DFT results

When BaBi2SnS6 [R3, rhombohedral] is calculated with r²SCAN and r²SCAN+rVV10 (remark: signs depend on the cell's orientation), the Pockels tensor component r33 is 11.2 pm/V, the Pockels tensor component r41 is -5.02 pm/V, the Pockels tensor component r11 is -4.72 pm/V, the Pockels tensor component r51 is 3.93 pm/V, the Pockels tensor component r13 is 2.54 pm/V and the Pockels tensor component r22 is -0.69 pm/V.
When B4C [Cm, monoclinic] is calculated with r2SCAN (remark: signs depend on the cell's orientation), the Pockels tensor component r11 is 0.21 pm/V, the Pockels tensor component r42 is 0.16 pm/V, the Pockels tensor component r23 is 0.13 pm/V, the Pockels tensor component r13 is -0.08 pm/V, the Pockels tensor component r33 is 0.08 pm/V and the Pockels tensor component r62 is -0.07 pm/V.